Simulation summary

Task: estimate the HSE06 result for La2TiTe (R-3m) (remark: not the ground state).
Answer: density of states within about 0.2 eV of the Fermi level 0.373 states/eV per atom, spin polarisation near the Fermi level -57.58 % and largest spin moment on one atom 2.253 μB

Task: estimate the BLYP result for InAlNSb (P3m1) (remark: doubtful).
Answer: density of states within about 0.2 eV of the Fermi level 0.204 states/eV per atom and mean Fermi velocity 4.603 10⁵ m/s

Task: estimate the HSE06 result for a film, in (110) orientation, of Hf2NbGa (about 7 Å thick, with Al for the outermost Ga).
Answer: density of states within about 0.2 eV of the Fermi level 0.810 states/eV per atom

Q: What does PBEsol give for Ag2In (Cmcm) (-0.75% biaxial strain in the (001) plane)?
A: The density of states within about 0.2 eV of the Fermi level is 0.280 states/eV per atom, the energy relative to the unstrained cell is 0.769 meV/atom and the mean in-plane stress, positive in tension is -0.976 GPa.

Q: What does MS-B86bl give for the (111) VCr surface (Fd-3m) (16.6 Å film)?
A: The density of states within about 0.2 eV of the Fermi level is 0.909 states/eV per atom.

Q: What does HSE06 give for the (10-10) Zr3Ru2NiGa3 surface (P-62m) (18.4 Å film)?
A: The density of states within about 0.2 eV of the Fermi level is 0.532 states/eV per atom.

Q: What does rMS-RPBEl give for D03 Fe3Ga (Fm-3m) (at 6 GPa)?
A: The density of states within about 0.2 eV of the Fermi level is 1.012 states/eV per atom, the mean Fermi velocity is 2.640 10⁵ m/s, the spin polarisation near the Fermi level is -54.12 % and the largest spin moment on one atom is 2.367 μB.
Experiment gives Fe3Ga (Fm-3m) at ambient pressure an ordered moment of 2.18 μB (for Fe, 298 K, site D).

Q: What does r2SCAN+SOC give for YZrZnCd (I4/mmm)?
A: The density of states within about 0.2 eV of the Fermi level is 0.837 states/eV per atom.

Task: estimate the PBEsol result for MoMn2B4 (Immm).
Answer: density of states within about 0.2 eV of the Fermi level 0.341 states/eV per atom, spin polarisation near the Fermi level -37.39 % and largest spin moment on one atom 1.674 μB

Q: What does AM05 give for Cu5Sn (C2)?
A: The density of states within about 0.2 eV of the Fermi level is 0.285 states/eV per atom.

Q: What does HSE06 give for Mg4PdAg (P4/mmm)?
A: The density of states within about 0.2 eV of the Fermi level is 0.307 states/eV per atom.

Task: estimate the PBEsol result for WMoIrAl (F-43m).
Answer: density of states within about 0.2 eV of the Fermi level 0.321 states/eV per atom, mean Fermi velocity 3.698 10⁵ m/s, shear modulus (Hill average) 116.3 GPa, Young's modulus (Hill average) 305.6 GPa, elastic constant C11 419.4 GPa and elastic constant C12 199.6 GPa

Task: estimate the AM05 result for beta-niobium subcarbide (P-31m) (at 3 GPa).
Answer: density of states within about 0.2 eV of the Fermi level 0.440 states/eV per atom

Q: What does rev-vdW-DF2 give for MgPt4PdSb (P4/mmm) (+0.75% biaxial strain in the (001) plane)?
A: The density of states within about 0.2 eV of the Fermi level is 0.388 states/eV per atom.

Task: estimate the OFR2 result for WRh2Al (P4/mmm).
Answer: density of states within about 0.2 eV of the Fermi level 0.299 states/eV per atom and mean Fermi velocity 6.198 10⁵ m/s

Q: What does r2SCAN give for MgGa (C2/m) (-0.8% uniaxial strain along [001])?
A: The density of states within about 0.2 eV of the Fermi level is 0.338 states/eV per atom, the mean Fermi velocity is 11.34 10⁵ m/s, the energy relative to the unstrained cell is 0.303 meV/atom and the uniaxial stress, positive in tension is -0.699 GPa.

Q: What does optB88-vdW give for the (110) surface of MgNb2Ir3 (P4/mmm) (8.2 Å film) (remark: doubtful)?
A: The density of states within about 0.2 eV of the Fermi level is 0.687 states/eV per atom.

Task: estimate the optPBE-vdW result for NbMo2VSi4 (Pmm2).
Answer: density of states within about 0.2 eV of the Fermi level 0.598 states/eV per atom

Q: What does LDA give for B2 TiRu (Pm-3m) (-1.5% uniaxial strain along [111])?
A: The density of states within about 0.2 eV of the Fermi level is 0.263 states/eV per atom, the mean Fermi velocity is 7.499 10⁵ m/s, the energy relative to the unstrained cell is 2.625 meV/atom and the uniaxial stress, positive in tension is -3.877 GPa.

Task: estimate the r2SCAN+rVV10+SOC result for SrInSn (P63mc).
Answer: density of states within about 0.2 eV of the Fermi level 0.472 states/eV per atom

Task: estimate the MS0 result for AuSn (P21/m).
Answer: density of states within about 0.2 eV of the Fermi level 0.409 states/eV per atom and mean Fermi velocity 9.937 10⁵ m/s

Q: What does r2SCAN give for MnPt7 (Cmmm)?
A: The density of states within about 0.2 eV of the Fermi level is 1.010 states/eV per atom, the spin polarisation near the Fermi level is 13.20 % and the largest spin moment on one atom is 4.027 μB.

Q: What does LDA give for Ba2IrZnN (P4/mmm)?
A: The density of states within about 0.2 eV of the Fermi level is 0.433 states/eV per atom.

Task: estimate the r2SCAN+D4 result for Hg3Bi2I2 (P-1).
Answer: density of states within about 0.2 eV of the Fermi level 0.054 states/eV per atom

Task: estimate the HSE06 result for Mg3Hf4Zr2 (P-1) (at 4 GPa).
Answer: density of states within about 0.2 eV of the Fermi level 0.380 states/eV per atom

Q: What does r2SCAN give for Li2Cu2CrTe4 (C2/m)?
A: The density of states within about 0.2 eV of the Fermi level is 0.295 states/eV per atom, the spin polarisation near the Fermi level is 9.10 % and the largest spin moment on one atom is 3.301 μB.

Task: estimate the LDA result for Ru2MoCrN4 (P-6m2).
Answer: density of states within about 0.2 eV of the Fermi level 0.776 states/eV per atom

Q: What does r2SCAN+rVV10 give for Y2Ni3 (Cmce) (on the lattice of Sc2Ni3)?
A: The density of states within about 0.2 eV of the Fermi level is 0.518 states/eV per atom.

Q: What does WC give for Y2BiTe (R-3m)?
A: The density of states within about 0.2 eV of the Fermi level is 0.425 states/eV per atom and the mean Fermi velocity is 6.267 10⁵ m/s.

Q: What does PBEsol give for Mo2Si (P-62m)?
A: The density of states within about 0.2 eV of the Fermi level is 0.619 states/eV per atom.

Task: estimate the PBEsol result for the (110) surface of TmPtSb (F-43m) (4.6 Å film).
Answer: density of states within about 0.2 eV of the Fermi level 3.425 states/eV per atom, spin polarisation near the Fermi level -81.18 % and largest spin moment on one atom 1.345 μB

Task: estimate the BLYP result for omega-iron (P6/mmm).
Answer: density of states within about 0.2 eV of the Fermi level 1.155 states/eV per atom, mean Fermi velocity 2.659 10⁵ m/s, spin polarisation near the Fermi level -48.04 % and largest spin moment on one atom 2.587 μB
When Fe (γ, Fm-3m) is measured, the ordered moment is 0.7 μB (for Fe, neutron diffraction).